Simulation summary

formula; symmetry; functional; heat capacity at constant volume (50 K) [J/(mol K)]; heat capacity at constant volume (100 K) [J/(mol K)]; heat capacity at constant volume (200 K) [J/(mol K)]; heat capacity at constant volume (298 K) [J/(mol K)]; heat capacity at constant volume (600 K) [J/(mol K)]; heat capacity at constant volume (1000 K) [J/(mol K)]
Mn3TiS6; R3; DFT-r2SCAN; 49; 134; 207; 229; 244; 247
FeLi2F5; C2/c; r2SCAN+U; 22.4; 69.6; 135.2; 164.0; 189.6; 196.0
CaP2S6; C2/c; DFT-r2SCAN; 51.3; 106.2; 164.7; 190.8; 214.2; 220.5
AlMn2Ag2S6; C2/m; DFT-r2SCAN; 70; 151; 228; 251; 268; 272
Zn2MoO7Te; P21; DFT-r2SCAN; 51; 109; 176; 211; 253; 266
BiInTeO6; P-31c; DFT-r2SCAN; 36.9; 77.4; 138.6; 173.7; 208.8; 218.7
ScCu3S3; R-3; DFT-r2SCAN; 50.4; 102.9; 147.7; 161.0; 170.8; 173.6
Cd4MgO5; I-4; DFT-r2SCAN; 59; 103; 172; 206; 237; 245
NbTi3N4; Pm-3m; DFT-r2SCAN; 15.2; 58.4; 118.4; 152.0; 184.8; 194.4
CrCuSr2O3S; P4/nmm; DFT-r2SCAN; 39.2; 92.8; 147.2; 170.4; 191.2; 196.0
LaSrAsTe; R3m; r2SCAN+rVV10; 46.8; 80.0; 94.0; 97.2; 99.2; 99.6